Simulation summary

Ba3 Cl1 I2 P3 Sr3 in Cm | HSE06 (remark: doubtful: it includes the strain energy of another functional's geometry) | energy of mixing from BaSrPCl and BaSrPI in the R3m structure 13.04 meV/atom